Compound & Space group & Functional & Result \\
\hline
tetragonal BaFeC & P4/nmm & r2SCAN+rVV10 & ħω_p 2.13 eV; rms Fermi velocity ⟨v_F²⟩^(1/2) 2.44 ×10⁵ m/s; ω$_p$,min 1.46 eV; ω$_p$,max 2.40 eV \\
monoclinic La$_2$Cu$_2$Zn$_3$ & C2/m & r2SCAN meta-GGA & ħω_p 3.76 eV; rms Fermi velocity ⟨v_F²⟩^(1/2) 4.14 ×10⁵ m/s; resistivity–mean free path product (ρλ) 16.3 ×10⁻¹⁶ Ω m²; ω$_p$,min 3.01 eV; ω$_p$,max 4.48 eV; ρ × λ (best axis) 13.2 ×10⁻¹⁶ Ω m² \\
orthorhombic Ni$_2$Pd$_3$Cu$_3$ & Immm & r2SCAN meta-GGA & ħω_p 4.99 eV; rms Fermi velocity ⟨v_F²⟩^(1/2) 4.14 ×10⁵ m/s; resistivity–mean free path product (ρλ) 11.0 ×10⁻¹⁶ Ω m²; ω$_p$,min 4.64 eV; ω$_p$,max 5.57 eV; ρ × λ (best axis) 9.36 ×10⁻¹⁶ Ω m² \\
TmSb & Pm-3m & r2SCAN+rVV10 & ħω_p 4.37 eV; rms Fermi velocity ⟨v_F²⟩^(1/2) 6.50 ×10⁵ m/s; resistivity–mean free path product (ρλ) 17.8 ×10⁻¹⁶ Ω m² \\
orthorhombic LaRhSi$_2$ & Pnma & r2SCAN meta-GGA & ħω_p 1.94 eV; rms Fermi velocity ⟨v_F²⟩^(1/2) 2.44 ×10⁵ m/s; resistivity–mean free path product (ρλ) 35.4 ×10⁻¹⁶ Ω m²; ω$_p$,min 1.38 eV; ω$_p$,max 2.20 eV; ρ × λ (best axis) 29.2 ×10⁻¹⁶ Ω m² \\
tetragonal MnCo$_2$ & I4/mmm & r2SCAN meta-GGA & ħω_p 5.35 eV; rms Fermi velocity ⟨v_F²⟩^(1/2) 6.20 ×10⁵ m/s; resistivity–mean free path product (ρλ) 12.9 ×10⁻¹⁶ Ω m²; ω$_p$,min 5.16 eV; ω$_p$,max 5.72 eV; ρ × λ (best axis) 12.4 ×10⁻¹⁶ Ω m² \\
monoclinic Y$_4$SbPSe$_2$ & P2/m & r2SCAN+rVV10 & ħω_p 4.12 eV; rms Fermi velocity ⟨v_F²⟩^(1/2) 6.64 ×10⁵ m/s; resistivity–mean free path product (ρλ) 20.2 ×10⁻¹⁶ Ω m²; ω$_p$,min 3.76 eV; ω$_p$,max 4.32 eV; ρ × λ (best axis) 18.5 ×10⁻¹⁶ Ω m² \\
tetragonal ScZr$_2$Cu & P4mm & r2SCAN meta-GGA & ħω_p 3.15 eV; rms Fermi velocity ⟨v_F²⟩^(1/2) 3.19 ×10⁵ m/s; resistivity–mean free path product (ρλ) 16.9 ×10⁻¹⁶ Ω m²; ω$_p$,min 2.84 eV; ω$_p$,max 3.29 eV; ρ × λ (best axis) 15.3 ×10⁻¹⁶ Ω m² \\
monoclinic ZrTiMn$_4$ & C2/m & r2SCAN meta-GGA & ħω_p 1.71 eV; rms Fermi velocity ⟨v_F²⟩^(1/2) 1.85 ×10⁵ m/s; resistivity–mean free path product (ρλ) 33.2 ×10⁻¹⁶ Ω m²; ω$_p$,min 1.32 eV; ω$_p$,max 2.05 eV; ρ × λ (best axis) 24.0 ×10⁻¹⁶ Ω m² \\
orthorhombic MgAuIn$_2$ & Cmcm & r2SCAN meta-GGA & ħω_p 5.84 eV; rms Fermi velocity ⟨v_F²⟩^(1/2) 9.10 ×10⁵ m/s; resistivity–mean free path product (ρλ) 14.7 ×10⁻¹⁶ Ω m²; ω$_p$,min 4.86 eV; ω$_p$,max 6.53 eV; ρ × λ (best axis) 12.7 ×10⁻¹⁶ Ω m² \\
rhombohedral Nb$_7$Rh & R$\bar{3}$m & r2SCAN meta-GGA & ħω_p 5.71 eV; rms Fermi velocity ⟨v_F²⟩^(1/2) 5.46 ×10⁵ m/s; resistivity–mean free path product (ρλ) 8.94 ×10⁻¹⁶ Ω m²; ω$_p$,min 5.62 eV; ω$_p$,max 5.76 eV; ρ × λ (best axis) 8.88 ×10⁻¹⁶ Ω m² \\
cubic Sc$_{12}$Ni$_6$Bi & Im$\bar{3}$ & r2SCAN meta-GGA & ħω_p 1.70 eV; rms Fermi velocity ⟨v_F²⟩^(1/2) 1.39 ×10⁵ m/s; resistivity–mean free path product (ρλ) 28.6 ×10⁻¹⁶ Ω m² \\
Y2Rh3Ir2B4 & Fmmm & r2SCAN meta-GGA & ħω_p 3.04 eV; rms Fermi velocity ⟨v_F²⟩^(1/2) 3.67 ×10⁵ m/s; resistivity–mean free path product (ρλ) 21.3 ×10⁻¹⁶ Ω m²; ω$_p$,min 2.48 eV; ω$_p$,max 3.58 eV; ρ × λ (best axis) 16.3 ×10⁻¹⁶ Ω m² \\
tetragonal Y$_5$AuGa$_2$ & I4/mcm & r2SCAN meta-GGA & ħω_p 1.78 eV; rms Fermi velocity ⟨v_F²⟩^(1/2) 2.12 ×10⁵ m/s; resistivity–mean free path product (ρλ) 35.7 ×10⁻¹⁶ Ω m²; ω$_p$,min 1.51 eV; ω$_p$,max 1.90 eV; ρ × λ (best axis) 32.6 ×10⁻¹⁶ Ω m² \\
orthorhombic CaLa$_2$Pd$_4$As$_4$ & Pmmm & r2SCAN meta-GGA & ħω_p 2.31 eV; rms Fermi velocity ⟨v_F²⟩^(1/2) 4.39 ×10⁵ m/s; resistivity–mean free path product (ρλ) 46.1 ×10⁻¹⁶ Ω m²; ω$_p$,min 2.05 eV; ω$_p$,max 2.44 eV; ρ × λ (best axis) 35.7 ×10⁻¹⁶ Ω m² \\
monoclinic Sc$_2$Fe$_2$CP$_2$ & C2/m & r2SCAN meta-GGA & ħω_p 2.53 eV; rms Fermi velocity ⟨v_F²⟩^(1/2) 2.60 ×10⁵ m/s; resistivity–mean free path product (ρλ) 21.6 ×10⁻¹⁶ Ω m²; ω$_p$,min 2.06 eV; ω$_p$,max 2.92 eV; ρ × λ (best axis) 17.4 ×10⁻¹⁶ Ω m² \\
orthorhombic Ca$_5$ScAg$_6$ & Cmmm & r2SCAN meta-GGA & ħω_p 4.76 eV; rms Fermi velocity ⟨v_F²⟩^(1/2) 5.30 ×10⁵ m/s; resistivity–mean free path product (ρλ) 12.4 ×10⁻¹⁶ Ω m²; ω$_p$,min 4.30 eV; ω$_p$,max 5.11 eV; ρ × λ (best axis) 10.9 ×10⁻¹⁶ Ω m² \\
tetragonal CaAg$_4$Zn$_2$ & I4/mmm & r2SCAN meta-GGA & ħω_p 5.95 eV; rms Fermi velocity ⟨v_F²⟩^(1/2) 8.27 ×10⁵ m/s; resistivity–mean free path product (ρλ) 12.5 ×10⁻¹⁶ Ω m²; ω$_p$,min 5.81 eV; ω$_p$,max 6.21 eV; ρ × λ (best axis) 11.4 ×10⁻¹⁶ Ω m² \\
Pd3BiP & Imma & r2SCAN meta-GGA & ħω_p 4.31 eV; rms Fermi velocity ⟨v_F²⟩^(1/2) 6.21 ×10⁵ m/s; resistivity–mean free path product (ρλ) 17.3 ×10⁻¹⁶ Ω m²; ω$_p$,min 4.09 eV; ω$_p$,max 4.56 eV; ρ × λ (best axis) 14.7 ×10⁻¹⁶ Ω m² \\
orthorhombic LaAu$_3$Al$_3$ & Pmmn & r2SCAN meta-GGA & ħω_p 4.29 eV; rms Fermi velocity ⟨v_F²⟩^(1/2) 5.57 ×10⁵ m/s; resistivity–mean free path product (ρλ) 16.7 ×10⁻¹⁶ Ω m²; ω$_p$,min 3.54 eV; ω$_p$,max 5.02 eV; ρ × λ (best axis) 12.7 ×10⁻¹⁶ Ω m² \\
orthorhombic MgZn & Cmcm & r2SCAN meta-GGA & ħω_p 7.41 eV; rms Fermi velocity ⟨v_F²⟩^(1/2) 11.6 ×10⁵ m/s; resistivity–mean free path product (ρλ) 10.8 ×10⁻¹⁶ Ω m²; ω$_p$,min 6.20 eV; ω$_p$,max 7.96 eV; ρ × λ (best axis) 9.28 ×10⁻¹⁶ Ω m² \\
tetragonal Co$_2$VSi & P4/mmm & r2SCAN meta-GGA & ħω_p 3.98 eV; rms Fermi velocity ⟨v_F²⟩^(1/2) 3.80 ×10⁵ m/s; resistivity–mean free path product (ρλ) 13.2 ×10⁻¹⁶ Ω m²; ω$_p$,min 3.59 eV; ω$_p$,max 4.17 eV; ρ × λ (best axis) 12.2 ×10⁻¹⁶ Ω m² \\
tetragonal Y$_5$SnBi$_4$ & I4/m & r2SCAN+rVV10 & ħω_p 2.86 eV; rms Fermi velocity ⟨v_F²⟩^(1/2) 5.75 ×10⁵ m/s; resistivity–mean free path product (ρλ) 37.0 ×10⁻¹⁶ Ω m²; ω$_p$,min 2.78 eV; ω$_p$,max 3.01 eV; ρ × λ (best axis) 34.0 ×10⁻¹⁶ Ω m² \\
hexagonal HfMoP & P$\bar{6}$2m & r2SCAN meta-GGA & ħω_p 2.57 eV; rms Fermi velocity ⟨v_F²⟩^(1/2) 3.49 ×10⁵ m/s; resistivity–mean free path product (ρλ) 27.6 ×10⁻¹⁶ Ω m²; ω$_p$,min 2.12 eV; ω$_p$,max 3.31 eV; ρ × λ (best axis) 16.9 ×10⁻¹⁶ Ω m² \\
orthorhombic Ti$_3$NiIr$_2$InAl$_2$ & Amm2 & r2SCAN meta-GGA & ħω_p 1.39 eV; rms Fermi velocity ⟨v_F²⟩^(1/2) 2.48 ×10⁵ m/s; resistivity–mean free path product (ρλ) 65.5 ×10⁻¹⁶ Ω m²; ω$_p$,min 0.80 eV; ω$_p$,max 2.08 eV; ρ × λ (best axis) 31.2 ×10⁻¹⁶ Ω m² \\
cubic LaAu$_4$In & F$\bar{4}$3m & r2SCAN meta-GGA & ħω_p 1.56 eV; rms Fermi velocity ⟨v_F²⟩^(1/2) 3.71 ×10⁵ m/s; resistivity–mean free path product (ρλ) 79.0 ×10⁻¹⁶ Ω m² \\
rhombohedral La$_4$Ni$_2$InB$_6$ & R$\bar{3}$m & r2SCAN meta-GGA & ħω_p 2.21 eV; rms Fermi velocity ⟨v_F²⟩^(1/2) 3.00 ×10⁵ m/s; resistivity–mean free path product (ρλ) 33.3 ×10⁻¹⁶ Ω m²; ω$_p$,min 2.19 eV; ω$_p$,max 2.22 eV; ρ × λ (best axis) 31.9 ×10⁻¹⁶ Ω m² \\
tetragonal SrCoGa & P4/nmm & r2SCAN+rVV10 & ħω_p 2.66 eV; rms Fermi velocity ⟨v_F²⟩^(1/2) 2.87 ×10⁵ m/s; resistivity–mean free path product (ρλ) 21.8 ×10⁻¹⁶ Ω m²; ω$_p$,min 2.13 eV; ω$_p$,max 2.89 eV; ρ × λ (best axis) 18.2 ×10⁻¹⁶ Ω m² \\
monoclinic Ag$_3$RhF$_7$ & Cm & r2SCAN meta-GGA & ħω_p 0.78 eV; rms Fermi velocity ⟨v_F²⟩^(1/2) 0.74 ×10⁵ m/s; resistivity–mean free path product (ρλ) 66.7 ×10⁻¹⁶ Ω m²; ω$_p$,min 0.59 eV; ω$_p$,max 0.99 eV; ρ × λ (best axis) 41.2 ×10⁻¹⁶ Ω m² \\
rhombohedral Hf$_2$ZrV$_9$ & R$\bar{3}$m & r2SCAN meta-GGA & ħω_p 2.16 eV; rms Fermi velocity ⟨v_F²⟩^(1/2) 1.61 ×10⁵ m/s; resistivity–mean free path product (ρλ) 19.1 ×10⁻¹⁶ Ω m²; ω$_p$,min 1.63 eV; ω$_p$,max 2.38 eV; ρ × λ (best axis) 16.2 ×10⁻¹⁶ Ω m² \\
orthorhombic MgIn$_4$Bi & Cmcm & r2SCAN meta-GGA & ħω_p 5.60 eV; rms Fermi velocity ⟨v_F²⟩^(1/2) 8.61 ×10⁵ m/s; resistivity–mean free path product (ρλ) 14.7 ×10⁻¹⁶ Ω m²; ω$_p$,min 5.00 eV; ω$_p$,max 5.99 eV; ρ × λ (best axis) 13.2 ×10⁻¹⁶ Ω m² \\
rhombohedral BaSrSn$_6$ & R$\bar{3}$m & r2SCAN meta-GGA & ħω_p 3.50 eV; rms Fermi velocity ⟨v_F²⟩^(1/2) 5.44 ×10⁵ m/s; resistivity–mean free path product (ρλ) 24.5 ×10⁻¹⁶ Ω m²; ω$_p$,min 2.90 eV; ω$_p$,max 4.46 eV; ρ × λ (best axis) 17.7 ×10⁻¹⁶ Ω m² \\